crystal; symmetry; case; method; remark; result; lab value
GdPdBi intermetallic; F-43m, #216; -; r²SCAN+rVV10; -; CBM effective mass 0.51 m₀; -
beta-Si3N4; P63/m; C on N's site, site 2c at 1/3 2/3 0.25; hybrid DFT (HSE06); -; "zero-phonon line energy E_ZPL for capture of an electron by the defect with charge 0 3.26 eV; Franck–Condon shift for electron capture at charge 0 0.92 eV; average phonon energy ⟨ħω⟩ for electron trapping at a defect of charge 0 94 meV; lower bound to the Huang-Rhys S factor for electron capture at a centre in charge state 0 9.8; classical barrier for electron capture by multiphonon emission at a center of charge 0 1.48 eV; vertical emission energy for radiative electron capture by the 0 state 2.34 eV"; -
YbMgH4 (ytterbium magnesium hydride); Cmc21, #36; -; DFT (r2SCAN); -; "NN Mg–H separation 1.87 angstrom; NN Yb–H separation 2.23 angstrom"; -
C6H5BrN2; P-1, #2; P = 4 GPa; GLLB-SC; doubtful; CBM effective mass 2.07 m₀; -
AlPSiS; P3m1; sheet, 2 layers; rVV10; -; m_h* (harmonic average over directions) 3.895 m₀; -
HgF2 (mercury fluoride); P42/mnm, #136; -; DFT (r2SCAN); -; "mass density 7.90 g cm⁻³; ΔE vs. competing phases 49 meV/atom; cohesive energy (E_coh) 2.28 eV atom⁻¹"; HgF2 (Fm-3m): cohesive energy = 2.25 eV per atom (heats of formation)
zinc-blende CdS; F-43m; +2% biaxial strain in the (111) plane; WC; -; theoretical band gap 0.79 eV; unstrained CdS (zincblende, F-43m): band gap = 2.53 eV (300 K, direct)
KGdBeF6 (potassium gadolinium beryllium fluoride); P21/m, #11; -; DFT (r2SCAN); -; "potassium 3p occupation number per atom 6.0; occupied K 3p band center relative to the valence band maximum -9.48 eV; gadolinium 5d occupation number per atom 0.9; occupied Gd 5d band center relative to the valence band maximum -2.33 eV; gadolinium 4f occupation number per atom 7.0; occupied Gd 4f band center relative to the valence band maximum -0.52 eV"; -